Computed values

Formula	Space group	Method	Remark	Result
monoclinic Sr2Zn2Ga	#15	DFT-r2SCAN	-	ε1 at 633 nm -9.3; imaginary dielectric function ε2(633 nm) 15
monoclinic Sr2ScTiO6	#12	DFT-HSE06	-	theoretical Eg (one spin channel) 5.08 eV
orthorhombic Cs2KInAs2	#72	r2SCAN+rVV10	-	electric field gradient (EFG) Vzz at arsenic nuclei -16.2 ×10²¹ V/m²; (Vxx − Vyy)/Vzz at the As site 0.06; absolute value of eQV_zz/h at the arsenic nucleus 122 MHz; position of the highest-frequency peak in the arsenic NQR spectrum 61.1 MHz
Y5Al4	C2/m	DFT-r2SCAN	-	volume dependence of the magnetic moment, ∂ln m/∂ln V 0.96; bulk modulus 58.9 GPa
tetragonal YTi2Ru3	#123	DFT-r2SCAN	-	abs. cross section per particle volume (small sphere in water, 400–700 nm) 8.4 μm²/μm³; abs. cross section per particle volume (small sphere in water, 700–1350 nm) 4.0 μm²/μm³
Rh2P (111) on an InSe (0001) (P-6m2) substrate	-	r2SCAN+rVV10	this method failed a lab check: work of separation	W_sep 1.02 J/m²
tetragonal Mg4TaPd15	#123	DFT-r2SCAN	-	mean interband ε″ (800–2500 nm) 47
NiCo3Se8	C2/m	r2SCAN+rVV10	-	unscreened Drude plasma energy 3.81 eV; minimum unscreened ħω_p over polarizations 2.85 eV; first (lowest) plasmon energy 21.36 eV; opaque-surface solar absorptance α_sol 45 %; luminous transmittance of a 10 nm thick film 27 %; hyperbolic bandwidth 0.00 eV